When YGa$_2$Sb (space group P4/mmm) is calculated with MS1, the density of states within about 0.4 eV of the Fermi energy is 0.357 states/eV per atom. We ran DFT (r2SCAN) on FeAsTe (space group P2$_1$/c) and found that its r²SCAN-calculated energy gap at room temperature is 0.79 eV. When BaSrMgCl$_6$ (space group P-31c) is calculated with r²SCAN+rVV10 shifted to the HSE06 gap, the n$_∞$ is 1.65, the optical dielectric constant is 2.72, the 589 nm refractive index is 1.67, the Δn(λ → ∞) is 0.018, the birefringence (λ = 589 nm) is 0.020 and the Abbe number is 48. When GeCl$_2$·2H$_2$O (space group P2$_1$/c) is calculated with r²SCAN+rVV10, the closest O–H contact distance is 0.97 Å, the closest Ge–O contact distance is 2.12 Å and the closest Ge–Cl contact distance is 2.31 Å. We ran DFT (r2SCAN) on Sc6Rh5Sn (space group Immm) and found that its unscreened Drude plasma energy is 3.68 eV, its first (lowest) plasmon energy is 12.76 eV, its LSPR quality factor −ε′/ε″ (λ = 633 nm) is 0.43, its total solar absorptance of an opaque surface is 41 %, its fraction of daylight transmitted by a 10-nm-thick film is 51 % and its spectral width of the indefinite-permittivity range is 0.00 eV. When CsDyMnCl$_6$ (space group P312) is calculated with r²SCAN+U+rVV10, the avg. Bader vol. (Cs) is 39.1 Å³, the avg. Bader vol. (Dy) is 15.1 Å³, the avg. Bader vol. (Mn) is 11.3 Å³ and the avg. Bader vol. (Cl) is 33.7 Å³. We ran DFT (r2SCAN) on Hf3Fe on amorphous ZrO2 (remark: a learned potential made the glass) and found that its vacuum work function of the electrode cleaved from the insulator is 3.614 eV and its work of adhesion W$_{ad}$ for rigid separation is 4.201 J/m². When conduction electrons in Ca$_2$GeS$_4$ (space group Pnma) is calculated with r²SCAN+SOC, the maximum power factor per unit relaxation time (PF/τ) at room temperature is 9.4 ×10¹⁰ W/(m K² s), the maximum power factor per unit relaxation time (PF/τ) at 600 K is 18 ×10¹⁰ W/(m K² s) and the maximum power factor per unit relaxation time (PF/τ) at 900 K is 25 ×10¹⁰ W/(m K² s). When P6/mmm Li$_3$N (10-10) on F-43m AlSb (110) is calculated with r²SCAN+rVV10, the ideal work of separation (W$_{sep}$) is 0.710 J/m², the shortest interatomic distance across the interface is 1.81 Å and the potential step due to the interface dipole is -1.45 eV. When ScSnTe (space group P4/nmm) (under 4 GPa) is calculated with hybrid DFT (HSE06), the lowest Γ-point phonon frequency excluding acoustic modes (imaginary reported as negative) is 17.48 1/cm. When Ta5CrRu4 (space group P4/mmm) is calculated with DFT (r2SCAN), the avg. Bader vol. (Ta) is 14.0 Å³, the avg. Bader vol. (Cr) is 12.5 Å³ and the avg. Bader vol. (Ru) is 18.2 Å³. When Cs$_3$Ag$_3$P$_2$ (space group R-3m) is calculated with DFT (r2SCAN), the V/N is 31.9 Å³/atom. We ran DFT (r2SCAN) on Au5BO4 (space group P1) and found that its ρ$_{calc}$ is 11.66 g/cm³, its signed distance to the hull of all other phases (positive above) is 77 meV per atom, its cohesive energy is 4.09 eV per atom and its density of states at the Fermi energy is 0.10 per eV per atom. When Sc12Fe6Sb (space group Im-3) is calculated with DFT (r2SCAN), the Sb 5p orbital occupancy per atom is 4.1 and the normalized first moment of the occupied Sb 5p projected density of states about E$_F$ is -3.52 eV. When TaSe$_2$H (space group R3m) is calculated with rev-vdW-DF2, the heat of formation is -0.75 eV per atom. We ran DFT (r2SCAN) on BaTi(AsO$_4$)$_2$ (space group P-3) and found that its G-modulus is 33.1 GPa, its tensile modulus is 79.6 GPa, its negative ratio of transverse to axial strain is 0.20, its ρ$_{calc}$ is 4.45 g/cm³, its K is 44.5 GPa and its universal anisotropic index is 0.54. We ran HISS on La$_2$Zn$_6$SiGe (space group Amm2) and found that its V/N is 19.2 Å³/atom. We ran CCSD(T) embedded in RPA+ on a neutral O vacancy in SnO2 (rutile, charge 0) (remark: this method missed its lab check) and found that its formation energy E$_f$ for μ = ½E(isolated O$_2$) is 4.95 eV. When Ca2HfNbSb4 (space group P2/m) is calculated with DFT (PBEsol), the V/N is 26.0 Å³/atom. We ran r²SCAN+rVV10 on Ba$_2$Bi$_2$Se$_5$ (space group Ima2) and found that its distance to the convex hull is 121 meV per atom, its cohesive energy is 3.78 eV per atom, its ρ$_{calc}$ is 5.80 g/cm³ and its formation energy with SOC is -1.168 eV per atom. We ran HSE06+D3 on PSeF$_3$ (space group Pmn2$_1$) (under 8 GPa) and found that its average electron effective mass is 0.60 mₑ. When NaAg2SeCl8 (space group P2/m) is calculated with r²SCAN+rVV10, the VB1–VB2 splitting in the spin channel of the VBM is 0.02 eV. When sulfur at the phosphorus position in Ca$_3$Ge$_2$P$_4$ (space group P2$_1$/c) (site 4e, (x, y, z) = (0.0, 0.56, 0.75), μ limit with the lowest defect E$_{form}$) is calculated with r²SCAN with HSE06 band edges (remark: further charges may be stable), the defect formation energy with E$_F$ halfway between the VBM and CBM is 0.88 eV. We ran DFT (r2SCAN) on RaCO$_3$ (radium carbonate) (space group Pnma) and found that its C 2p orbital occupancy per atom is 1.4, its occupied C 2p band centre relative to the VBM is -5.57 eV, its O 2p orbital occupancy per atom is 4.9 and its occupied O 2p band centre relative to the VBM is -2.82 eV. When Rh$_2$ZnAl (space group P4/mmm) is calculated with DFT (r2SCAN), the G-modulus is 105 GPa, the tensile modulus is 270 GPa, the negative ratio of transverse to axial strain is 0.28, the ρ$_{calc}$ is 9.37 g/cm³, the K is 207 GPa and the universal anisotropic index is 0.10. When conduction electrons in La$_2$GaAlO$_6$ (space group C2/m) is calculated with r²SCAN+SOC, the maximum power factor per unit relaxation time (PF/τ) at room temperature is 3.4 ×10¹⁰ W/(m K² s), the maximum power factor per unit relaxation time (PF/τ) at 600 K is 8.8 ×10¹⁰ W/(m K² s) and the maximum power factor per unit relaxation time (PF/τ) at 900 K is 14 ×10¹⁰ W/(m K² s). When SmPtSn (space group P-62m) is calculated with DFT (r2SCAN), the main component V$_{zz}$ of the EFG tensor at Sn is 8.21 ×10²¹ V/m² and the EFG asymmetry (Sn) is 0.39. When NiTiWO$_6$ (space group P-31c) is calculated with hybrid DFT (HSE06), the magnitude of the largest Ni magnetic moment within atomic spheres is 1.75 μB. When Sc$_3$Al$_2$GaN$_6$ (space group P3m1) is calculated with r²SCAN+D3(BJ), the hole effective mass m$_h$* harmonically averaged over directions is 3.772 mₑ. We ran r²SCAN+rVV10 shifted to the HSE06 gap on Ce2PbRb2S6 (space group C2/m, #12) and found that its n$_∞$ is 2.36, its optical dielectric constant is 5.59, its 589 nm refractive index is 2.75, its Δn(λ → ∞) is 0.310, its birefringence (λ = 589 nm) is 0.649 and its photon energy at which the direct absorption coefficient reaches 1 μm⁻¹ is 2.07 eV. When ScNi$_5$As (space group P4/mmm) is calculated with DFT (r2SCAN) (remark: metallic, and in good metals electrons carry most of the heat), the bulk/shear modulus ratio is 2.46, the speed of longitudinal sound waves is 5.76 km s⁻¹, the sound velocity v$_T$ (shear mode) is 2.96 km s⁻¹, the average speed of sound is 3.32 km s⁻¹, the Debye temperature is 423 K and the minimum lattice thermal conductivity is 1.2 W/(m K). When K$_3$Cr$_{11}$S$_{18}$ (space group C2/m) (absolute temperature 300 K) is calculated with DFT (r2SCAN), the lattice component of thermal conductivity (κ$_l$) is 4.7 W/(m K), the lattice thermal conductivity κ$_l$ in the absence of isotopic disorder is 4.7 W/(m K), the phonon thermal conductivity for a grain size of 100 nm is 3.5 W/(m K), the thermal diffusivity due to phonons is 2.4 mm²/s, the constant-volume heat capacity is 1.95 MJ/(m³ K) and the heat-capacity-weighted mean anharmonic linewidth relative to frequency (%) is 1.0.